Computed values

Formula, Space group, Theory, Result
RhAl3, P-6m2, PET-OMat-S (machine-learned potential), volume of the unit cell (Z = 1) 62.15 Å³
2H-MoSe2, P63/mmc, HSEsol, unit cell volume (Z = 2) 121.8 Å³
CaYGe2, Amm2, PBEsol, cell volume 182.1 Å³; number of formula units Z 2
HoTaN2, Pnma, r²SCAN, volume of the unit cell (16 atoms) 197.8 Å³